Calculated properties

- TlSeS2 (space group P1): AMSET without the carriers' screening of phonons (r²SCAN's bands fitted to HSE06's, with spin-orbit coupling) Seebeck coefficient calculated with AMSET at 900 K and an electron concentration of 10¹⁹ cm⁻³ -415 uV/K, 1/τ_POP (electrons, pure crystal, 900 K) 417.1 per ps, POP share of the total electron scattering rate at 900 K (pure crystal) 84 %
- trirutile Bi2MgO6: r²SCAN+rVV10 calculated density 7.88 g cm⁻³, energy of cohesion 4.12 eV/atom